Calculations on Cl on S's site in SrMg2S3 (space group P-3m1) (site 1b at 0 0 0.5) with hybrid DFT (HSE06) yield a charge-state transition level (+/0) referenced to the VBM of 3.50 eV and a charge-state transition level (+/0) under the CBM of 0.03 eV.
With r²SCAN with HSE06 band edges, we obtain for a Cr atom occupying an As lattice site in monoclinic As₂BaO₆ (space group C2/c, #15) (site 4e at 0 0.69 0.25) a charge-state transition level (+/0) referenced to the VBM of 1.69 eV, a charge-state transition level (+/0) under the CBM of 3.31 eV, a charge-state transition level (0/−) referenced to the VBM of 3.24 eV, a charge-state transition level (0/−) under the CBM of 1.76 eV, a charge-state transition level (−/2−) referenced to the VBM of 3.83 eV and a charge-state transition level (−/2−) under the CBM of 1.17 eV.
Calculations on a Zn atom occupying a Ta lattice site in B-O₅Ta₂ (space group C2/c, #15) with hybrid DFT (HSE06) (remark: further charges may be stable) yield a charge-state transition level (2+/+) referenced to the VBM of 1.29 eV, a charge-state transition level (2+/+) under the CBM of 3.41 eV, a charge-state transition level (+/3−) referenced to the VBM of 1.63 eV and a charge-state transition level (+/3−) under the CBM of 3.07 eV.
Calculations on interstitial O in DyNbO4 (space group I41/a) with hybrid DFT (HSE06) (remark: 4f levels left out) yield a charge-state transition level (2+/0) referenced to the VBM of 0.90 eV, a charge-state transition level (2+/0) under the CBM of 4.56 eV, a charge-state transition level (0/2−) referenced to the VBM of 2.63 eV and a charge-state transition level (0/2−) under the CBM of 2.83 eV.
Calculations on a F-site vacancy in monoclinic F₇SnY (space group P2₁/c, #14) (site 4e at 0.48 0.23 0.36) with r²SCAN with HSE06 band edges yield a charge-state transition level (+/0) referenced to the VBM of 5.07 eV, a charge-state transition level (+/0) under the CBM of 2.60 eV, a charge-state transition level (0/−) referenced to the VBM of 5.28 eV and a charge-state transition level (0/−) under the CBM of 2.38 eV.
With DFT (r2SCAN), we obtain for a defect pair of a S atom occupying a P lattice site and a P-site vacancy in InP (remark: the host may rearrange around S_P–v_P(0)) a charge-state transition level (2+/0) referenced to the VBM of 0.54 eV.
Calculations on F on O's site in C9H8O4S (space group P-1) (site 2i at 0.24 0.61 0.89) with r²SCAN+rVV10 with HSE06 band edges yield a charge-state transition level (+/−) referenced to the VBM of 1.56 eV and a charge-state transition level (+/−) under the CBM of 1.77 eV.
With hybrid DFT (HSE06), we obtain for a Co-site vacancy in tetragonal As₅Co₅Ta₄ (space group I-4, #82) (site 8g at 0.11 0.71 0.49) a charge-state transition level (2+/+) referenced to the VBM of 0.82 eV and a charge-state transition level (2+/+) under the CBM of 1.06 eV.
Calculations on a F atom occupying a Se lattice site in tetragonal BeHgSe₂ (space group I-42d, #122) with hybrid DFT (HSE06) yield a charge-state transition level (+/−) referenced to the VBM of 1.35 eV and a charge-state transition level (+/−) under the CBM of 0.51 eV.
Calculations on a defect pair of a Ca atom occupying a Ga lattice site and an interstitial F atom in GaN with hybrid DFT (HSE06) (remark: Ca_Ga–F_i can rearrange into a lower defect) yield a charge-state transition level (−/2−) referenced to the VBM of 1.32 eV and a charge-state transition level (−/2−) under the CBM of 1.88 eV.
With r²SCAN with HSE06 band edges, we obtain for an O self-interstitial in monoclinic BaMoO₆Se (space group P2₁/c, #14) a charge-state transition level (2+/+) referenced to the VBM of 0.69 eV, a charge-state transition level (2+/+) under the CBM of 3.73 eV, a charge-state transition level (+/0) referenced to the VBM of 1.23 eV, a charge-state transition level (+/0) under the CBM of 3.20 eV, a charge-state transition level (0/2−) referenced to the VBM of 2.47 eV and a charge-state transition level (0/2−) under the CBM of 1.95 eV.
Calculations on a Li atom occupying a Zn lattice site in trigonal MgS₅Zn₄ (space group P3m1, #156) (site 1a at 0 0 0.8) with r²SCAN with HSE06 band edges (remark: further charges may be stable) yield a charge-state transition level (0/−) referenced to the VBM of 0.40 eV and a charge-state transition level (0/−) under the CBM of 3.05 eV.